Simulation summary

According to r²SCAN, CaSbF5 [Cc] (remark: signs depend on the cell's orientation) has a piezoelectric stress coefficient (e31) of 0.13 C/m², a piezoelectric stress coefficient (e32) of -0.18 C/m², a piezoelectric stress coefficient (e33) of 0.37 C/m² and a piezoelectric stress coefficient (e35) of -0.03 C/m².
According to G0W0+BSE, GaPOS3 [No. 1] (uniaxially strained by +2.4% along [001], zero transverse strain) has a binding energy of the lowest direct exciton of 0.633 eV, an energy of the lowest bright exciton of 4.781 eV and a refractive index at 589 nm with excitons of 2.200.
According to r²SCAN+U+rVV10, CsNiI3 [No. 194] has a gap slope with pressure of -71.8 meV/GPa, a calculated gap slope with log volume of 1.22 eV, a calculated least direct gap slope with log volume of 1.22 eV, a log moment slope with log volume of 0.08 and a hydrostatic bulk modulus of 16.9 GPa.
According to r²SCAN+rVV10, the 119Sn Mössbauer spectrum of MnSn5Se6 [C2/m] has a mean isomer shift against CaSnO3 or SnO2 of 3.72 mm/s.
According to r²SCAN+rVV10 with HSE06 band edges, bismuth-site tin in Bi2S6O21 [No. 2] (Wyckoff 2i, x = 0.09, y = 0.09, z = 0.27, growth conditions giving the defect its lowest formation energy) has a formation energy with Fermi level at valence band top (charge 0) of 1.60 eV and a formation energy with Fermi level at valence band top (charge -1) of 3.90 eV.
At the r²SCAN with HSE06 band edges level, La on Sr's site in SrMg2S3 [P-3m1] (in the growth that favours it most) (remark: further charges may be stable) shows a formation energy with Fermi level at valence band top (charge +1) of -2.34 eV, a formation energy with Fermi level at valence band top (charge -1) of 4.16 eV and a formation energy with Fermi level at valence band top (charge -2) of 7.88 eV.
At the r²SCAN+rVV10 level, ordered TlSe0.5S0.5 [No. 69] shows a nearest neighbours (Tl–S) of 2.58 Å and a nearest neighbours (Tl–Se) of 2.68 Å.
At the r²SCAN shifted to the HSE06 gap level, KAlAs2O7 [No. 2] shows a refractive index at 589 nm (at 51° from b) of 1.67, a refractive index at 589 nm (at 41° from a) of 1.68 and a refractive index at 589 nm (at 49° from b) of 1.71.
According to r²SCAN+SOC, positive charge carriers (holes) in LiBiO2 [No. 72] has a Seebeck coefficient at 300 K (doping 1e+18 per cm³) of 620 μV/K, a Seebeck coefficient at 300 K (doping 1e+19 per cm³) of 422 μV/K, a Seebeck coefficient at 300 K (doping 1e+20 per cm³) of 224 μV/K and a Seebeck coefficient at 300 K (doping 1e+21 per cm³) of 49 μV/K.
According to r²SCAN+SOC, CrRh4IrGa2 [No. 123] has an orbital moments (spins along c, Rh) of 0.008 μB and an orbital moments (spins along a, Rh) of 0.008 μB.
At the r²SCAN level, SrInSn2 [No. 123] shows a quadrupole coupling size (In) of 60.8 MHz, a highest NQR line (In) of 10.1 MHz, a field gradient Vzz (Sn) of -5.57 ×10²¹ V/m² and a field gradient's asymmetry (Sn) of 0.00.
At the r²SCAN level, aluminium tantalate [No. 14] shows a cohesive energy with spin-orbit coupling of 6.89 eV/atom.
At the r²SCAN shifted to the HSE06 gap level, Tl2EuP4O12 [I-4] shows a refractive index at long wavelengths of 1.75, an electronic permittivity of 3.07, a refractive index at 589 nm of 2.03, a birefringence at long wavelengths of 0.044, a birefringence at 589 nm of 0.143 and an onset of direct absorption at 1 per μm of 2.01 eV.
According to r²SCAN+SOC, AgSbO3 [Fd-3m] (remark: The undoped crystal's own electrons and holes change the coefficient by 10 μV/K or more up to 10¹⁸ per cm³ at 600 K and up to 10¹⁹ at 900 K, and the second set's often at heavier doping and lower temperature too. Those values, of which some even have their sign reversed, hang on the gap, and on giving electrons and holes the same relaxation time. r2SCAN usually makes a gap too narrow. HSE06 gives these bands a gap of 2.00 eV; The holes are so heavy that they may hop rather than move in bands, which the calculation assumes) has a undoped Seebeck coefficient (600 K) of -623 μV/K and a undoped Seebeck coefficient (900 K) of -410 μV/K.
At the GGA-PBEsol level, double half-Heusler Ti2Ni2InSb shows an elastic constant C44 of 67.59 GPa, a Poisson's ratio (Hill average) of 0.278, a longitudinal speed of sound in a polycrystal of 5.598 km/s, a transverse speed of sound in a polycrystal of 3.106 km/s and an elastic Debye temperature of 401.9 K.
At the HSE level, Na2HF [No. 123] shows an onset of strong absorption (10 per μm) of 6.368 eV, a reflectance at 589 nm of 3.355 %, a refractive index at 589 nm of 1.448, an extinction coefficient at 589 nm of 0.000, a refractive index at 193 nm of 2.026 and an extinction coefficient at 193 nm of 0.193.
According to GGA-PBEsol, a (11-20)-oriented TaRuGe surface [No. 187] (d_slab = 10.6 Å) has a work function of 4.63 eV.
According to r²SCAN+rVV10, Co2Nb4MoSe12 [No. 12] has a net magnetic moment of 0.00 μB/atom.
According to HSE06+D3, thortveitite-type manganese(II) pyrophosphate [No. 12] (remark: D3 may have made this false; in its own antiferromagnetic order) has a net magnetic moment of 0.00 μB/atom.
According to r²SCAN, the (11-21) surface of ZrIrSn [P-62m] (ending in Ir over Sn and, on the other side, ending in 2 Ir over 2 Zr) has a mean surface energy of 1.40 J/m² and a mean tensile surface stress averaged over directions of 2.1 N/m.
According to rVV10, orthorhombic GeS [Pnma] (+4.5% shear strain between [010] and [100]) has a lowest optical phonon at the zone centre (negative if imaginary) of 45.35 cm⁻¹.
At the HSE06+D3 level, C6H6IP [No. 11] shows a calculated smallest direct gap of 3.886 eV.
At the GGA-PBEsol level, Al2TaC3 [No. 164] (biaxial ε_∥ = +1%, (10-10) plane) shows a lowest optical phonon at the zone centre (negative if imaginary) of 58.03 cm⁻¹.
At the HSE06+SOC level, holes in SrZrGeO5 [C2/c] shows a Seebeck coefficient at 900 K (doping 1e+18 per cm³) of 788 μV/K, a Seebeck coefficient at 900 K (doping 1e+19 per cm³) of 590 μV/K, a Seebeck coefficient at 900 K (doping 1e+20 per cm³) of 391 μV/K and a Seebeck coefficient at 900 K (doping 1e+21 per cm³) of 194 μV/K.